Calculated properties

We ran PBEsol+DMFT on Rh₅Co (P3̄m1, #164) and found that its largest screened d-shell local moment in the paramagnetic phase is 0.958 Bohr magnetons, its max. d-shell μ_inst is 1.747 Bohr magnetons and its quasiparticle mass renormalization is 1.621. We ran PBEsol+DMFT on Ti₂NbMoC₃ (Cm, #8) and found that its largest screened d-shell local moment in the paramagnetic phase is 0.079 Bohr magnetons, its max. d-shell μ_inst is 1.736 Bohr magnetons and its quasiparticle mass renormalization is 1.087. When the V(P)× defect (9-fold site) in MgCr₆P₄ (P6̄m2, #187) (33-atom cell) is calculated with PBEsol+DMFT, the largest screened d-shell local moment in the paramagnetic phase is 0.946 Bohr magnetons and the max. d-shell μ_inst is 2.150 Bohr magnetons. When Pd₆CoAl₂ (Fmmm, #69) (+2% biaxial strain in the (001) plane) is calculated with PBEsol+DMFT, the largest screened d-shell local moment in the paramagnetic phase is 1.851 Bohr magnetons and the max. d-shell μ_inst is 1.959 Bohr magnetons. When MnNiO2 (Cmmm) (at 12 GPa) is calculated with PBEsol+DMFT, the largest screened d-shell local moment in the paramagnetic phase is 4.767 Bohr magnetons and the max. d-shell μ_inst is 4.789 Bohr magnetons. We ran PBEsol+DMFT on a (110) slab of Hf₃ZrFe₄ (P4/mmm, #123) (4.4 Å film) and found that its largest screened d-shell local moment in the paramagnetic phase is 0.837 Bohr magnetons, its max. d-shell μ_inst is 1.928 Bohr magnetons and its quasiparticle mass renormalization is 1.791. We ran PBEsol+DMFT on TiMn₂S₆ (P3̄m1, #164) and found that its largest screened d-shell local moment in the paramagnetic phase is 2.852 Bohr magnetons and its max. d-shell μ_inst is 3.138 Bohr magnetons. We ran PBEsol+DMFT on Sc₃Ru₂Fe (P4/mmm, #123) and found that its largest screened d-shell local moment in the paramagnetic phase is 1.236 Bohr magnetons, its max. d-shell μ_inst is 2.003 Bohr magnetons and its quasiparticle mass renormalization is 1.988. We ran PBEsol+DMFT on full-Heusler TaFe₂Al (Fm3̄m, #225) (+1.6% biaxial strain in the (110) plane) and found that its largest screened d-shell local moment in the paramagnetic phase is 0.049 Bohr magnetons and its max. d-shell μ_inst is 1.633 Bohr magnetons. We ran PBEsol+DMFT on VPt2S6 (P-3m1) (at 8 GPa) and found that its largest screened d-shell local moment in the paramagnetic phase is 1.153 Bohr magnetons, its max. d-shell μ_inst is 2.050 Bohr magnetons and its quasiparticle mass renormalization is 2.021. When Fe₂NiZnP (P4/mmm, #123) is calculated with PBEsol+DMFT (remark: not the ground state), the largest screened d-shell local moment in the paramagnetic phase is 1.522 Bohr magnetons, the max. d-shell μ_inst is 2.094 Bohr magnetons and the quasiparticle mass renormalization is 4.107. We ran PBEsol+DMFT on Te substituting for In in InNbO4 (P2/c) (1 in 4) and found that its largest screened d-shell local moment in the paramagnetic phase is 0.351 Bohr magnetons and its max. d-shell μ_inst is 1.389 Bohr magnetons. When Ba2MnWO6 (Fm-3m) (at 10 GPa) is calculated with PBEsol+DMFT, the largest screened d-shell local moment in the paramagnetic phase is 4.758 Bohr magnetons and the max. d-shell μ_inst is 4.783 Bohr magnetons. When Ni₃Sn (I4/mmm, #139) is calculated with PBEsol+DMFT, the largest screened d-shell local moment in the paramagnetic phase is 0.132 Bohr magnetons, the max. d-shell μ_inst is 0.979 Bohr magnetons and the quasiparticle mass renormalization is 1.518. When the Hf(Ta) defect in ScTaRuFe (F4̄3m, #216) (1 in 8) is calculated with PBEsol+DMFT, the largest screened d-shell local moment in the paramagnetic phase is 0.114 Bohr magnetons and the max. d-shell μ_inst is 1.691 Bohr magnetons. We ran PBEsol+DMFT on Co₃Pt (P6̄m2, #187) and found that its largest screened d-shell local moment in the paramagnetic phase is 1.021 Bohr magnetons, its max. d-shell μ_inst is 1.694 Bohr magnetons and its quasiparticle mass renormalization is 2.494. When HfTiMoPd (P4mm, #99) (+3.6% biaxial strain in the (001) plane) is calculated with PBEsol+DMFT, the largest screened d-shell local moment in the paramagnetic phase is 0.129 Bohr magnetons, the max. d-shell μ_inst is 1.744 Bohr magnetons and the quasiparticle mass renormalization is 1.117. We ran PBEsol+DMFT on the Mn(Ru) defect in Ru₃Pt (P6₃/mmc, #194) (8.33% Mn) and found that its largest screened d-shell local moment in the paramagnetic phase is 2.616 Bohr magnetons and its max. d-shell μ_inst is 3.115 Bohr magnetons. We ran PBEsol+DMFT on L11 PtCo and found that its largest screened d-shell local moment in the paramagnetic phase is 1.663 Bohr magnetons and its max. d-shell μ_inst is 1.908 Bohr magnetons. When HfCoGe₂ (P4/nmm, #129) (+1.5% biaxial strain in the (110) plane) is calculated with PBEsol+DMFT, the largest screened d-shell local moment in the paramagnetic phase is 0.207 Bohr magnetons, the max. d-shell μ_inst is 1.414 Bohr magnetons and the quasiparticle mass renormalization is 1.254. When TiBi₂ScO₆ (R3, #146) is calculated with PBEsol+DMFT, the largest screened d-shell local moment in the paramagnetic phase is 0.267 Bohr magnetons, the max. d-shell μ_inst is 1.253 Bohr magnetons and the quasiparticle mass renormalization is 1.322. When the (010) surface of MgCoAs (Pnma) (3.9 Å film) is calculated with PBEsol+DMFT, the largest screened d-shell local moment in the paramagnetic phase is 0.320 Bohr magnetons, the max. d-shell μ_inst is 1.382 Bohr magnetons and the quasiparticle mass renormalization is 1.471. We ran PBEsol+DMFT on HfTiN₂ (P3̄m1, #164) and found that its largest screened d-shell local moment in the paramagnetic phase is 0.089 Bohr magnetons, its max. d-shell μ_inst is 1.418 Bohr magnetons and its quasiparticle mass renormalization is 1.098. When Sc₂CrAg (P4/mmm, #123) is calculated with PBEsol+DMFT, the largest screened d-shell local moment in the paramagnetic phase is 2.791 Bohr magnetons and the max. d-shell μ_inst is 3.212 Bohr magnetons.